When As vacancy in Cu6Zn3As4S12 (R3) (site 9b at 0.16 0.12 1.0) is calculated with r2SCAN with HSE06 band edges, the number of singly occupied orbitals in the -1 charge state is 2, the number of singly occupied orbitals in the -2 charge state is 1 and the number of singly occupied orbitals in the -3 charge state is 0.00.
When ordered KMg<sub>0.5</sub>Zn<sub>1.5</sub>F<sub>6</sub> (#166) is calculated with DFT-r2SCAN, the average volume per atom is 14.8 A^3/atom.
We ran DFT-r2SCAN on CsNpSbO6 (Imma) and found that its formation energy relative to the convex hull is 0.0 meV per atom, its cohesive energy (E<sub>coh</sub>) is 5.11 eV/atom, its density ρ is 6.36 g/cc and its formation energy E<sub>f</sub> calculated with spin–orbit coupling (SOC) is -2.399 eV/atom.
When Al (#213) is calculated with r2SCAN+D4, the calculated electronic band gap is 0.00 eV. Experimentally, Al (Fm-3m) has a band gap of 0 eV (a metal, no gap).
When Ti<sub>14</sub>Mg<sub>5</sub>Li<sub>3</sub>Si<sub>2</sub>O<sub>32</sub> (#1) is calculated with r2SCAN+U, the average volume per atom is 10.8 A^3/atom.
When RbOH (#36) is calculated with r2SCAN shifted to the HSE06 gap, the refractive index n<sub>a</sub> at 589 nm is 1.58, the real part of the refractive index for E ∥ b at 589 nm is 1.59 and the real part of the refractive index for E ∥ c at 589 nm is 1.58.
When 21R-SiC is calculated with DFT-PBEsol, the calculated electronic band gap is 1.74 eV. In the lab, it shows a band gap of 2.86 eV (21R, 4.2 K, indirect, exciton gap (exciton binding energy not added)).
When Sr3ZrTi2O9 (C2/m) is calculated with DFT-r2SCAN, the average volume per atom is 12.6 A^3/atom.